First-principles data

Formula; Symmetry; Functional; Result
WSiGe; Cmmm; DFT-r2SCAN; "unit-cell volume 171.0 Å³; number of formula units Z 4"
Sc₃Ir₅Si₂; P4/mbm, No. 127; DFT-r2SCAN; "cell volume V 313.6 Å³; number of formula units Z 2"
Al2SiSe; I-42d; HSE06+D3; "unit-cell volume 361.4 Å³; number of formula units Z 4"
NaCuSiS₃; Cc, No. 9; DFT-r2SCAN; "unit cell volume 487.4 Å³; number of formula units Z 4; volume per atom 20.31 Å³"
La₃TiSb₅; P6₃/mcm, No. 193; PET-OMat-S (machine-learned potential); "unit cell volume 502.0 Å³; number of atoms in the cell 18"
AlZrTaC3; C2/c; SevenNet-0 (machine-learned potential); unit cell volume (24 atoms) 276.3 Å³
La₅InSe₄; I4/m, No. 87; SG4; "volume of the unit cell 568.2 Å³; number of atoms in the cell 20"
Ti₄Al₂CN; P-3m1, No. 164; DFT-PBE; "unit cell volume 108.8 Å³; number of atoms in the cell 8"
Ga₂AlB₂Sb₅; R3m, No. 160; PET-OMAD-S (machine-learned potential); "conventional cell volume (hexagonal axes) 721.7 Å³; number of atoms in the cell 30"
Pt₂Pd₃Cu; P4/mmm, No. 123; PET-MAD-S 1.6 (machine-learned potential); volume of the conventional unit cell (Z = 1) 87.04 Å³
CoSn₂ (cobalt distannide); I4/mcm, No. 140; HISS; volume of the unit cell (Z = 4) 207.9 Å³
BaAu₅Sn₂; Immm, No. 71; DFT-r2SCAN; "volume of the unit cell (Z = 2) 376.6 Å³; volume per atom 23.54 Å³"
Ti₃W₂Al₁₁; P4mm, No. 99; PET-MAD-S 1.6 (machine-learned potential); conventional cell volume (Z = 1) 245.2 Å³
BiO₂ (dibismuth tetroxide); P4₂/mnm, No. 136; PET-OMat-S (machine-learned potential); "cell volume (6 atoms) 95.95 Å³; volume per atom 15.99 Å³"
ZrSi₅Ge₆; Cm, No. 8; DFT-r2SCAN; cell volume V (Z = 2) 508.5 Å³
LiFeAlSi; F-43m, No. 216; DFT-r2SCAN; volume of the conventional unit cell (16 atoms) 190.7 Å³
Ta2Sb2SO; P-1; DFT-PBEsol; "volume of the conventional unit cell 236.5 Å³; number of formula units Z 2"
KBaB₅O₉; P2₁/c, No. 14; revTPSS; "unit-cell volume 819.2 Å³; number of atoms in the cell 64"
fcc titanium; -; DFT-PBEsol; "cell volume 66.65 Å³; number of atoms in the cell 4"
ZrTi2CuIn2; I4/mmm; MACE-MPA-0 (machine-learned potential); volume of the unit cell (24 atoms) 445.1 Å³
Nb₂VMo; Fm-3m, No. 225; DFT-HSE06; "volume of the conventional unit cell 255.6 Å³; number of formula units Z 4"
Cs₂AgAuF₆; I4/mmm, No. 139; DFT-r2SCAN; unit cell volume (Z = 2) 378.6 Å³
Kr (krypton); Im-3m, No. 229; r2SCAN+D4; cell volume (2 atoms) 93.74 Å³
Hg₆S₃Se₂Te; P3m1, No. 156; DFT-PBE; "cell volume 357.4 Å³; number of atoms in the cell 12"